Computed values

Compound	Symmetry	Theory	Remark	Result
Au₂GeP₃	P2/c	r2SCAN	-	volume of the unit cell 463.9 Å³; number of atoms in the cell 24
BiSeI	P2₁/m	HSE06+D3(BJ)	-	unit cell volume 200.0 Å³; number of formula units Z 2; volume per atom 33.33 Å³
CaH₂PbO₂Br₂	Cm	PBEsol	-	volume of the conventional unit cell (Z = 2) 283.8 Å³
Ru₂HfSc	P4/mmm	AM05	-	volume of the conventional unit cell 64.90 Å³; number of atoms in the cell 4
Ni₆YKO₈	R-3	PBE+U	-	conventional cell volume (hexagonal axes, Z = 3) 565.4 Å³
SnNaS₂	Imma	SevenNet-l3i5 (machine-learned potential)	-	unit cell volume 717.3 Å³; number of formula units Z 8
Ni2O(CN2)	P-6m2	r2SCAN+rVV10	-	unit cell volume (Z = 1) 55.74 Å³
Cs4HfZrI12	R-3m	PET-OMat-S+D3(BJ) (machine-learned potential)	-	conventional cell volume (hexagonal axes) 2351 Å³; number of formula units Z 3
BiBa₆Na₂SbO₁₂	R-3	MACE-MPA-0 (machine-learned potential)	-	cell volume (hexagonal axes, 66 atoms) 1169 Å³
ordered Sn₀.₆₂₅Si₀.₃₇₅	P-43m	PET-OMAD-S (machine-learned potential)	-	unit cell volume (8 atoms) 230.0 Å³
Ce₂SeH₄	R-3m	MACE-MPA-0 (machine-learned potential)	-	unit cell volume (hexagonal axes, Z = 3) 295.7 Å³
PbSi₃C₂Ge₂	P3m1	MACE-MPA-0 (machine-learned potential)	-	cell volume V (8 atoms) 133.3 Å³; volume per atom 16.66 Å³
4H-Ag	P63/mmc	r2SCAN	-	volume of the unit cell (4 atoms) 69.26 Å³
PdCoSi	F-43m	LDA	-	volume of the unit cell (Z = 4) 157.3 Å³; volume per atom 13.11 Å³
Nb₄PdCo₂S₁₂	C2/m	r2SCAN+rVV10	-	cell volume (Z = 2) 717.4 Å³; volume per atom 18.88 Å³
Sn₃Sc₄Y₂O₂	I4/mmm	MACE-MPA-0 (machine-learned potential)	-	unit cell volume (Z = 2) 472.2 Å³
VZr₂HfN₄	Pmmm	SevenNet-l3i5 (machine-learned potential)	-	cell volume (Z = 1) 91.39 Å³
C26H24CoN10O4S4	P-1	r2SCAN+rVV10	-	cell volume 714.1 Å³; number of formula units Z 1; volume per atom 10.35 Å³
AlZnZr₂	P4/mmm	r2SCAN	-	unit cell volume 74.98 Å³; number of formula units Z 1; volume per atom 18.75 Å³
Mo₂W₃N₅	Cm	r2SCAN	-	unit-cell volume 204.2 Å³; number of formula units Z 2; volume per atom 10.21 Å³
MgHgSn2P4	I-4	r2SCAN	-	unit cell volume (16 atoms) 403.4 Å³; volume per atom 25.21 Å³
TiIrCuIn	F-43m	MACE-MPA-0 (machine-learned potential)	-	conventional cell volume 252.4 Å³; number of atoms in the cell 16
Ni2Ga2O5	C2	r2SCAN+U	-	unit cell volume 1424 Å³; number of formula units Z 16
ZnRu₂Nb	P4/mmm	r2SCAN	-	unit cell volume (4 atoms) 57.76 Å³; volume per atom 14.44 Å³
AlPdY₂	Fm-3m	r2SCAN	-	volume of the unit cell 365.6 Å³; number of atoms in the cell 16; volume per atom 22.85 Å³
AlTi₃	Pmmn	PET-OMat-S (machine-learned potential)	-	unit cell volume (Z = 2) 134.2 Å³
ScCsBr₄	P-1	HSE06	-	cell volume V 459.4 Å³; number of formula units Z 2
PbZnK₂O₄	P2/m	PBEsol	-	cell volume V (8 atoms) 113.1 Å³; volume per atom 14.14 Å³
GaTe	I4/mcm	PBEsol	-	volume of the conventional unit cell 420.6 Å³; number of atoms in the cell 16
BaEuIrZn6	P3m1	PET-OMat-S (machine-learned potential)	doubtful: it relaxed to a cell whose proportions differ from the given one's by over 8%	conventional cell volume (Z = 1) 189.7 Å³
Pd₃Co₂Fe	Cm	SevenNet-l3i5 (machine-learned potential)	doubtful	volume of the unit cell (Z = 2) 162.5 Å³; volume per atom 13.54 Å³
ZnFrAs	P-6m2	HSE12s	-	volume of the unit cell 96.58 Å³; number of formula units Z 1; volume per atom 32.19 Å³